Simulation summary

Q: What does PBEsol give for Ti2Co in I4/mmm?
A: The cell volume V is 82.44 Å³ and the number of atoms in the cell is 6.

Q: What does r2SCAN+rVV10 give for hexagonal Pd₃PbBi in P-6m2, No. 187?
A: The cell volume is 100.9 Å³ and the number of formula units Z is 1.

Q: What does r2SCAN give for LiAlC in R-3m?
A: The cell volume V (hexagonal axes, Z = 6) is 185.2 Å³.

Task: estimate the r2SCAN result for monoclinic Y₂Be₂O₅ in Pc, No. 7.
Answer: volume of the conventional unit cell 196.2 Å³ and number of formula units Z 2

Task: estimate the GFN1-xTB (tight binding) result for CuAu-ordered InGaP₂ in P-4m2, No. 115.
Answer: conventional cell volume 96.25 Å³ and number of formula units Z 1

Task: estimate the PET-OMat-S (machine-learned potential) result for tetragonal FeMn₂Pt in P4/mmm, No. 123.
Answer: cell volume 51.72 Å³, number of atoms in the cell 4 and volume per atom 12.93 Å³

Task: estimate the PET-OMAD-S (machine-learned potential) result for orthorhombic PdS₂ in Pbca, No. 61.
Answer: volume of the conventional unit cell (12 atoms) 223.4 Å³

Task: estimate the r2SCAN+rVV10 result for rhombohedral Bi₃Sb in R-3m, No. 166.
Answer: volume of the conventional unit cell (hexagonal axes, 24 atoms) 829.4 Å³

Q: What does r2SCAN+SOC give for cubic InF₃ in Pm-3m, No. 221?
A: The volume of the conventional unit cell is 71.20 Å³, the number of formula units Z is 1 and the volume per atom is 17.80 Å³.

Task: estimate the r2SCAN+D3(BJ)-ATM result for β-InSe in P6₃/mmc, No. 194.
Answer: volume of the unit cell (Z = 4) 238.9 Å³ and volume per atom 29.87 Å³

Task: estimate the r2SCAN+rVV10 result for CdZn2BeTe4 in Pmc21.
Answer: unit cell volume (32 atoms) 896.6 Å³

Q: What does r2SCAN give for CsCr5Se8 in C2/m?
A: The cell volume V (28 atoms) is 628.0 Å³.

Q: What does HSE06 give for hexagonal TiPdAs in P-62m, No. 189 (remark: doubtful)?
A: The cell volume is 142.2 Å³ and the number of atoms in the cell is 9.

Task: estimate the HSE06+D3 result for BSb in F-43m.
Answer: unit-cell volume 137.8 Å³, number of atoms in the cell 8 and volume per atom 17.23 Å³

Task: estimate the PET-MAD-S 1.6 (machine-learned potential) result for orthorhombic MgHg₅S₆ in C222, No. 21.
Answer: cell volume (Z = 2) 613.2 Å³

Task: estimate the MACE-MPA-0 (machine-learned potential) result for tetragonal HfRhIn₅ in P4/mmm, No. 123.
Answer: unit cell volume 154.7 Å³ and number of atoms in the cell 7

Task: estimate the r2SCAN result for tetragonal BaMnCoAs₂ in I-4m2, No. 119.
Answer: volume of the unit cell (Z = 2) 219.8 Å³

Task: estimate the r2SCAN+rVV10 result for orthorhombic KNaPdTe₂ in Cmc2₁, No. 36.
Answer: conventional cell volume 592.6 Å³ and number of formula units Z 4

Task: estimate the RPBE result for beta-LiAl in Fd-3m, No. 227.
Answer: unit-cell volume 264.0 Å³ and number of formula units Z 8

Task: estimate the PET-OMat-S (machine-learned potential) result for cubic Ba₂CrSbO₆ in Fm-3m, No. 225.
Answer: volume of the unit cell 548.2 Å³ and number of atoms in the cell 40

Q: What does r2SCAN give for orthorhombic LaCu₂Al₁₀ in Fmmm, No. 69?
A: The unit cell volume (52 atoms) is 871.0 Å³ and the volume per atom is 16.75 Å³.

Q: What does r2SCAN+D3(BJ) give for trigonal Hf₂SnS₄Te₂ in P3m1, No. 156?
A: The volume of the unit cell (9 atoms) is 228.1 Å³.

Task: estimate the r2SCAN+rVV10 result for orthorhombic TlSnCl₃ in Cmc2₁, No. 36.
Answer: unit cell volume (Z = 4) 587.2 Å³ and volume per atom 29.36 Å³

Task: estimate the rigid-ion Morse (force field) result for zinc-blende ZnO.
Answer: unit-cell volume (Z = 4) 93.24 Å³